First-principles data

CsLiMgS2 (C2/m), P substituting for S (5-fold site), 1 in 12 | evGW0@r2SCAN | calculated E$_{LUMO}$ − E$_{HOMO}$ 2.486 eV
cobaltous bromide (CoBr$_{2}$) (P$\bar{3}$m1) | PBE+U (remark: from a calculation that gave no moduli) | elastic modulus C$_{11}$ 52.5 GPa | elastic modulus C$_{12}$ 17.0 GPa | elastic modulus C$_{13}$ 0.6 GPa | elastic modulus C$_{33}$ 1.7 GPa | elastic modulus C$_{44}$ 0.2 GPa | elastic modulus C$_{66}$ 17.8 GPa